DFT results

Crystal  Space group  Functional  Remark  Result
HgZnS2  R3m  HSE06+D3  -  total spin moment 0.00 μB/formula unit
Fe3O2Br5  C2  r2SCAN+U+rVV10  -  total spin moment 0.00 μB per formula unit
A-La2O3  -  BEEF-vdW  -  total magnetic moment 0.00 μB per formula unit
NaSr9Fe5Mo5O30  I-4  r2SCAN+U  -  magnetic moment 0.00 μB per formula unit
Ba2PdTiO6  Fm-3m  HSE06 hybrid DFT  -  total magnetic moment per formula unit 0.00 μB
TlBaTiTaO6  R3m  r2SCANh  -  net magnetic moment 0.00 μB/formula unit
TiTa2AgZnSn2Ge  P4bm  r2SCAN meta-GGA  -  magnetic moment per formula unit 0.21 μB
CsRu2P2  I4/mmm  r2SCAN meta-GGA  -  net moment 0.00 μB/formula unit
Eu3CoO4  Pm-3m  DFT (PBEsol)  another spin order may be lower  net moment 22.14 μB/formula unit
HfTa2H4  I41/a  r2SCAN+rVV10  -  net moment 0.00 μB per formula unit
BaSO4  Pnma  r2SCAN meta-GGA  -  magnetic moment 0.00 μB/formula unit
Ta5Sn2Ge  Cmcm  r2SCAN+rVV10  -  total magnetic moment 0.00 μB/formula unit
AgMn2SbTe4  I-42m  DFT-LDA  not the ground state  magnetic moment 9.82 μB/formula unit
PtMnS4  P2/m  r2SCAN+rVV10+SOC  not the ground state  net moment 3.00 μB per formula unit
Li2HgCl4  I-42m  DFT-LDA  -  total spin moment per formula unit 0.00 μB
4H hexagonal perovskite BaRhO3  -  r2SCAN meta-GGA  -  magnetic moment 1.0 μB per formula unit